We ran r²SCAN, against HSE06's band edges on the Sb(O) defect in Li2O (lithium oxide) [Pnma] and found that its defect luminescence band maximum is 3.03 eV and its classical energy barrier to non-radiative capture at the defect is 2.17 eV.